Computed values

| Compound | Symmetry | Functional | Remark | Result |
|---|---|---|---|---|
| Ni2 O7 Y2 | Fd-3m, No. 227 | r2SCAN | - | total spin moment 0.00 μB/formula unit |
| Fe1 Li1 O10 Se4 | Pnc2, No. 30 | r²SCAN+U | - | total spin moment per formula unit 0.00 μB |
| Sc3Ti3In2 | Amm2 | optB88-vdW | another spin order may be lower | magnetic moment per formula unit 2.14 μB |
| Ca1 Ge3 | Cmcm, No. 63 | r2SCAN | - | net moment 0.00 μB/formula unit |
| C2 F3 Na7 O6 | P-6, No. 174 | r2SCAN | - | net magnetic moment 0.00 μB/formula unit |
| Ge1 Sc2 Se12 Zr4 | C2/m, No. 12 | r2SCAN | - | magnetic moment 0.00 μB per formula unit |
| B2 Mo3 | P4/mbm, No. 127 | r2SCAN | - | total spin moment per formula unit 0.00 μB |
| Mn1 O6 Pd2 Pt1 | Cmmm, No. 65 | PBEsol+SOC | another spin order may be lower | net magnetic moment per formula unit 4.33 μB |
| tetragonal KO2 | - | LAK | - | magnetic moment 1.00 μB/formula unit |
| Ti3Tc | Fm-3m | r2SCAN | - | magnetic moment 2.87 μB/formula unit |
| Na2CeO3 | C2/c | r2SCAN | - | total spin moment 0.00 μB/formula unit |
| antiperovskite Co3InN | - | PBE | - | total spin moment per formula unit 2.83 μB |
| Fe1 Ni14 Ti1 | P4/mmm, No. 123 | r2SCAN | - | net moment per formula unit 11.24 μB |
| Mg5 Zr3 | Cmmm, No. 65 | r2SCAN | - | net magnetic moment per formula unit 0.00 μB |
| Os2FeGe | Fm-3m | r2SCAN | - | magnetic moment 4.1 μB/formula unit |
| CsBiTe4 | P4/nbm | r²SCAN+rVV10 | - | total spin moment 0.00 μB per formula unit |